Al<sub>4</sub>AuSrGe<sub>2</sub> (space group R-3m) by DFT-r2SCAN → formation energy -0.49 eV/atom
interface of In<sub>x</sub>Ga<sub>1−x</sub>As (x = 0.3125) with Al<sub>0.625</sub>Ga<sub>0.375</sub>As<sub>0.8125</sub>Sb<sub>0.1875</sub> (substrate: In<sub>0.25</sub>Al<sub>0.75</sub>As(001)) by HSE06+SOC → electron barrier from the first layer into the second 0.789 eV, hole barrier from the first layer into the second 0.124 eV, calculated first layer's gap 0.801 eV, calculated second layer's gap 1.71 eV
ThCuIn (space group F-43m) by DFT-r2SCAN → interband ε2 (0.5 eV) 32, interband ε2 (0.75 eV) 27, interband ε2 (1 eV) 24, interband ε2 (1.25 eV) 23, interband ε2 (1.5 eV) 26, interband ε2 (2 eV) 18
Eu3MgTa2O9 (space group P-3m1) by DFT-r2SCAN → electron mass (in the ab plane) 0.57 m_e, electron mass (along c) 0.64 m_e
Zn<sub>5</sub>PtRh<sub>4</sub> (space group P4/mmm) by DFT-r2SCAN → plasma frequency 6.23 eV, rms Fermi velocity 7.42 ×10⁵ m/s, resistivity times mean free path 9.82 ×10⁻¹⁶ Ω m², lowest plasma frequency 5.37 eV, highest plasma frequency 6.62 eV, resistivity times mean free path along best axis 8.46 ×10⁻¹⁶ Ω m²
Tl2AgGdI6 (space group P-3) by r²SCAN+rVV10 → energy above hull 28 meV/atom, cohesive energy 3.05 eV/atom, density 5.93 g/cm³, formation energy with spin-orbit coupling -0.919 eV/atom
VNbAl<sub>2</sub>O<sub>8</sub> (space group Pmma), (001)-plane biaxial strain: -1.2% by DFT-HSE06 → calculated smallest direct gap 4.625 eV, energy relative to the unstrained cell 1.215 meV/atom, mean in-plane stress, positive in tension -1.382 GPa
Be4TeS3 (space group Pmn21), start: r²SCAN by GW (G0W0@r²SCAN) → calculated band gap 4.50 eV
SrAtF (space group P4/nmm) by DFT-HSE06 → calculated band gap 4.21 eV
Bi<sub>6</sub>Sr<sub>4</sub>O<sub>19</sub> (space group I23), negative charge carriers (e⁻) by HSE06+SOC → Seebeck coefficient at 300 K (doping 1e+18 per cm³) -368 μV/K, Seebeck coefficient at 300 K (doping 1e+19 per cm³) -181 μV/K, Seebeck coefficient at 300 K (doping 1e+20 per cm³) -54 μV/K
Ni<sub>13</sub>Ca<sub>3</sub>Sr (space group R3m) by DFT-r2SCAN (remark: the magnetic order is undecided) → magnetic moment 0.31 μB/atom
NaSeH (space group R3m) by DFT-r2SCAN → distance to the next valence band 0.00 eV
Pu<sub>2</sub>CrLi<sub>3</sub>S<sub>6</sub> (space group C2/m) by DFT-r2SCAN → electron density of states mass 3.5 m_e, effective density of conduction states at 300 K 1.7e+20 per cm³, distance to the next conduction band of its spin 0.18 eV, hole mass 4.1 m_e, hole density of states mass 4.3 m_e, effective density of valence states at 300 K 2.2e+20 per cm³
Al<sub>2</sub>Ga<sub>2</sub>Pr (space group I4/mmm) by DFT-r2SCAN → quadrupole coupling size (Al) 3.71 MHz, highest NQR line (Al) 1.11 MHz
stannite SnCdCu<sub>2</sub>Te<sub>4</sub> by r²SCAN+rVV10 → density 6.07 g/cm³, energy above competing phases 12 meV/atom, cohesive energy 3.13 eV/atom [experiment: density = 6.127 g/cm³ (stannite, 300 K, X-ray)]
ZnCu<sub>2</sub>Y<sub>3</sub>Mg<sub>3</sub> (space group P31m), Pd replacing Cu, 1 out of 6 by DFT-HSE06 (remark: doubtful: it includes the strain energy of another functional's geometry) → substitution energy -1.71 eV
Sc<sub>2</sub>Se<sub>5</sub>O<sub>13</sub> (space group P-1) by r²SCAN+rVV10 → calculated least direct gap 3.56 eV
CoNi5Ge3 (space group P63/mcm) by DFT-r2SCAN → calculated band gap 0.00 eV
CrCaP<sub>2</sub>O<sub>7</sub> (space group P-1) by r²SCAN+SOC → magnetic anisotropy constant 0.50 MJ/m³, magnetic anisotropy energy 0.42 meV per magnetic atom, magnetic anisotropy field 3.6 T, magnetic hardness parameter 2.26, bound on the energy product 24 kJ/m³, spin magnetisation 0.35 T
α-rubidium telluride, evaluated at temperature T = 300 K by r²SCAN+rVV10 → frequency below which heat is carried (50%) 26 cm-1, frequency below which heat is carried (90%) 77 cm-1
NiSr<sub>2</sub>O<sub>3</sub>F (space group I4mm) by r²SCAN+U → spin polarisation of current 100 %
ordered ScPd<sub>2</sub>Ga<sub>0.5</sub>Al<sub>0.5</sub> (space group P-3m1) by DFT-r2SCAN → states at the Fermi level 0.65 per eV per atom
AlCu (space group P4/mmm) by DFT-r2SCAN → lowest optical phonon at the zone centre (negative if imaginary) 252.1 cm⁻¹
PbSe<sub>2</sub> (lead diselenide) (space group I4/mcm) by r²SCAN+rVV10 → states at Fermi level with spin-orbit coupling 0.02 per eV per atom
GeSiC (space group I4<sub>1</sub>md), (110) surface, slab thickness = 7.1 Å by DFT-PBEsol → surface electron affinity 4.73 eV
In2Al5As4P3 (space group R3m) by DFT-r2SCAN (remark: without LO-TO splitting) → highest zone-center phonon 444 cm-1
Cs<sub>3</sub>SbO<sub>3</sub> (space group P2<sub>1</sub>3) by r²SCAN and r²SCAN+rVV10 → static dielectric constant 7.8
VTaO<sub>5</sub> (space group Pnma) by DFT-r2SCAN → bulk over shear modulus 2.60, longitudinal sound speed 6.45 km/s, transverse sound speed 3.25 km/s, mean sound speed 3.65 km/s, Debye temperature 427 K, minimum lattice thermal conductivity 1.1 W/(m K)
PtAg4Au (space group C2/m) by DFT-r2SCAN → states at the Fermi level 0.26 per eV per atom
Y4S4TeSe (space group C2/m) by r²SCANh+SOC → energy of mixing from Y2S2Se and Y2S2Te in the Immm structure 12.11 meV/atom
Ca<sub>4</sub>LaO(BO<sub>3</sub>)<sub>3</sub> (lanthanum calcium oxyborate) (space group Cm) by DFT-r2SCAN → bulk modulus 103 GPa
NdMn6Ge6 (space group P6/mmm, #191) by DFT-r2SCAN (remark: 4f moments left out) → log moment slope with log volume 1.22